DFT results

Task: estimate the r2SCAN result for W2CoRuCu3Ni (C2/m) (remark: another spin order may be lower).
Answer: total magnetic moment per formula unit 2.84 μB

Q: What does PBE0 give for Cs₄CdFeF₈ (cesium cadmium iron fluoride) (Cmmm, orthorhombic) (remark: another spin order may be lower)?
A: The total magnetic moment per formula unit is 4.00 μB.

Task: estimate the r²SCAN+rVV10 result for Pb₂GeTeSe₂ (P3m1, trigonal).
Answer: total magnetic moment per formula unit 0.00 μB

Task: estimate the r2SCAN result for BaHg₃Ti₄O₁₂ (barium mercury titanium oxide) (Im3̄, cubic).
Answer: total magnetic moment per formula unit 0.00 μB

Task: estimate the PBE result for CsSn₂ intermetallic (P3̄m1, trigonal).
Answer: total magnetic moment per formula unit 0.00 μB

Q: What does r²SCAN+rVV10 give for Tl₂HgSe₂ (thallium mercury selenide) (Cmc2₁, orthorhombic)?
A: The total magnetic moment per formula unit is 0.00 μB.

Task: estimate the r2SCAN result for HfZrGe₄ (hafnium zirconium germanide) (Amm2, orthorhombic).
Answer: total magnetic moment per formula unit 0.00 μB

Task: estimate the r²SCAN+rVV10 result for Cs₆Ba₂Pd intermetallic (P3̄m1, trigonal) (remark: the magnetic order is undecided).
Answer: total magnetic moment per formula unit 0.60 μB

Q: What does r2SCAN give for LiNi₃ intermetallic (Imm2, orthorhombic)?
A: The total magnetic moment per formula unit is 1.67 μB.

Task: estimate the r²SCAN+rVV10 result for RbMn2AlO6 (R-3) (remark: the magnetic order is undecided).
Answer: total magnetic moment per formula unit 6.0 μB

Q: What does r2SCAN give for AcCdInO₄ (actinium cadmium indium oxide) (P2₁/c, monoclinic)?
A: The total magnetic moment per formula unit is 0.00 μB.

Task: estimate the r2SCAN result for Ba2Fe6Cu3As7 (Imm2).
Answer: total magnetic moment per formula unit 0.00 μB

Q: What does r2SCAN give for ZrMo₇ intermetallic (P4/mmm, tetragonal)?
A: The total magnetic moment per formula unit is 0.00 μB.

Q: What does r2SCAN give for CaNi2O3(O2) (Pmmn)?
A: The total magnetic moment per formula unit is 0.00 μB.

Q: What does r2SCAN give for MnFe₂Co₂ intermetallic (Fmmm, orthorhombic) (remark: another spin order may be lower)?
A: The total magnetic moment per formula unit is 12.85 μB.

Task: estimate the r2SCAN result for YPtP (P-6m2).
Answer: total magnetic moment per formula unit 0.00 μB

Q: What does r2SCAN give for Li₃IrAl₂ intermetallic (P4/mmm, tetragonal)?
A: The total magnetic moment per formula unit is 0.00 μB.

Task: estimate the r2SCAN result for L10 NiCu.
Answer: total magnetic moment per formula unit 0.4 μB

Task: estimate the r2SCAN result for K₂NaLi(SO₄)₂ (P3, trigonal).
Answer: total magnetic moment per formula unit 0.00 μB

Task: estimate the r2SCAN result for AgZn₂AlO₄ (silver zinc aluminum oxide) (I4̄2m, tetragonal).
Answer: total magnetic moment per formula unit 0.00 μB

Q: What does r2SCAN give for Be4Al2O7 (R3m)?
A: The total magnetic moment per formula unit is 0.00 μB.

Q: What does r2SCAN give for K₂CrPuS₄ (potassium chromium plutonium sulfide) (P2/m, monoclinic)?
A: The total magnetic moment per formula unit is 8.0 μB.

Q: What does r2SCAN give for Ba3NiRu2O9 (P63/mmc)?
A: The total magnetic moment per formula unit is 0.00 μB.

Q: What does r²SCAN+U+rVV10 give for CrWF₇ (chromium tungsten fluoride) (P1̄, triclinic) (remark: the magnetic order is undecided)?
A: The total magnetic moment per formula unit is 4.00 μB.